DFT results

Formula & Space group & Case & Functional & Remark & Result \\
\hline
Y$_{8}$CAs$_{3}$Te$_{3}$ & R$\bar{3}$m & - & r2SCAN+rVV10 & - & principal EFG component V$_{zz}$ at the C site 0.10 ×10²¹ V/m²; EFG asymmetry parameter η at the C site 0.00; principal EFG component V$_{zz}$ at the As site -2.11 ×10²¹ V/m²; EFG asymmetry parameter η at the As site 0.77; modulus of the arsenic nuclear quadrupole coupling e²Qq/h 15.8 MHz; highest-frequency As NQR line 8.67 MHz \\
LiLaO2 & P21/c & - & DFT (r2SCAN) & - & modulus of rigidity 52.6 GPa; E-modulus 136 GPa; Poisson's ratio 0.29; D$_{calc}$ 5.64 g cm⁻³; bulk modulus 103 GPa; universal anisotropy index (5G_V/G$_{R}$ + K$_{V}$/K$_{R}$ − 6) 0.58 \\
Ca2Ni5B4 & C2/m & - & DFT (r2SCAN) & metallic, and in good metals electrons carry most of the heat & bulk-to-shear modulus ratio 1.96; longitudinal acoustic velocity 6.65 km/s; transverse wave speed c$_{T}$ 3.66 km/s; average speed of sound 4.08 km/s; T$_{D}$ 532 K; κ$_{L}$,min 1.5 W/(m K) \\
Zr3NbZn2 & P4/mmm & - & DFT (r2SCAN) & - & interband ε$_{2}$ at 0.5 eV 57; interband ε$_{2}$ at 0.75 eV 38; interband ε$_{2}$ at 1 eV 34; interband ε$_{2}$ at 1.25 eV 28; interband ε$_{2}$ at 1.5 eV 24; interband ε$_{2}$ at 2 eV 19 \\
K2ThSi3O9 & P63/m & - & DFT (r2SCAN) & - & cell volume per atom 15.7 A^3/atom \\
AlGaIr$_{2}$Fe$_{2}$Zr$_{2}$ & P$\bar{4}$m2 & - & DFT (r2SCAN) & - & principal EFG component V$_{zz}$ at the Fe site -6.75 ×10²¹ V/m²; EFG asymmetry parameter η at the Fe site 0.18; principal EFG component V$_{zz}$ at the Ga site 0.87 ×10²¹ V/m²; EFG asymmetry parameter η at the Ga site 0.00; modulus of the gallium nuclear quadrupole coupling e²Qq/h 3.60 MHz; highest-frequency Ga NQR line 1.80 MHz \\
C$_{3}$H$_{5}$AuClN & P2$_{1}$/m & at 2 GPa & evGW0@r2SCAN & - & computed smallest direct gap 5.741 eV \\
BaSi$_{6}$ON$_{8}$ & Imm2 & F$_{O}$ defect & hybrid DFT (HSE06) & further charges may be stable & trap level E$_{t}$ − E$_{v}$ (1-/1+) 3.46 eV; trap depth E$_{c}$ − E$_{t}$ (1-/1+) 2.17 eV \\